B7C2N7 [Fmm2, no. 42]
functional: DFT (PBE)
total spin moment: 0.00 μB/formula unit

InKI2 [R-3m, no. 166]
functional: r2SCAN meta-GGA
total spin moment: 0.00 μB/formula unit

HfTaFe4 [P63mc]
functional: DFT (PBE)
remark: doubtful
magnetic moment: 5.45 μB/formula unit

Zn3Mo [Pm-3m, no. 221]
functional: r2SCAN meta-GGA
magnetic moment: 0.00 μB/formula unit

nickel orthovanadate [Cmce, no. 64]
functional: AM05
total magnetic moment: 2.00 μB per formula unit

BiEuSr2Na3As2 [Amm2, no. 38]
functional: r2SCAN+rVV10
total spin moment per formula unit: 7.00 μB

RuScB4 [Cmmm, no. 65]
functional: r2SCAN meta-GGA
net moment per formula unit: 0.00 μB

Mg3Tm [Pm-3m, no. 221]
functional: HISS
remark: doubtful: the run may have ended in a false, metastable or unconverged electronic or spin state; other calculations of this phase find no net moment
net moment: 1.00 μB/formula unit